Computed values

When CrCoSi in Pnma is calculated with r2SCAN meta-GGA, the unit cell volume (Z = 4) is 143.5 Å³.
We ran MACE-MPA-0+D3(BJ) (machine-learned potential) on WMoSTe2Se in Pmn21 and found that its unit cell volume is 262.1 Å³ and its number of formula units Z is 2.
When RbYSTe in R3m is calculated with r2SCAN meta-GGA, the unit cell volume (hexagonal axes) is 385.5 Å³ and the number of formula units Z is 3.
We ran PET-MAD-S 1.6 (machine-learned potential) on AgTaNbMo3 in Cmm2 and found that its unit cell volume is 200.4 Å³, its number of atoms in the cell is 12 and its volume per atom is 16.70 Å³.
When Sr2Zn4AlGaGe2 in Amm2 is calculated with GGA-PBEsol, the unit cell volume is 393.6 Å³ and the number of formula units Z is 2.
When MnTiSe4 in P2/m is calculated with r2SCAN+U+rVV10, the unit cell volume is 132.2 Å³ and the number of atoms in the cell is 6.
We ran r2SCAN meta-GGA on SrCdSi2O6 in C2/c and found that its unit cell volume is 509.2 Å³, its number of formula units Z is 4 and its volume per atom is 12.73 Å³.
We ran r2SCAN meta-GGA on TaTi4C5 in R-3m and found that its unit cell volume (hexagonal axes) is 311.7 Å³, its number of atoms in the cell is 30 and its volume per atom is 10.39 Å³.
We ran GGA-PBEsol on V2NbCN2 in Pm and found that its unit cell volume is 60.48 Å³ and its number of atoms in the cell is 6.
When Lu4MgNi in F-43m is calculated with r2SCAN meta-GGA, the unit cell volume is 2337 Å³, the number of atoms in the cell is 96 and the volume per atom is 24.34 Å³.
When ordered Sn0.75Si0.25O2 in C222 is calculated with HSE06 hybrid DFT, the unit cell volume is 291.7 Å³, the number of atoms in the cell is 24 and the volume per atom is 12.15 Å³.
When BaSrHfZrO6 in P2/m is calculated with RPBE, the unit cell volume is 150.0 Å³, the number of formula units Z is 1 and the volume per atom is 15.00 Å³.
When Sr2RuGa in R3m is calculated with HSE06 hybrid DFT, the unit cell volume (hexagonal axes) is 396.2 Å³ and the number of formula units Z is 3.
When YAgTe2 in P212121 is calculated with HSE06 hybrid DFT, the unit cell volume (Z = 4) is 480.8 Å³.
We ran r2SCAN meta-GGA on Cs2VOF5 in I4mm and found that its unit cell volume (Z = 2) is 360.9 Å³.
We ran optB86b-vdW on V3N in P6322 and found that its unit cell volume is 90.59 Å³ and its number of atoms in the cell is 8.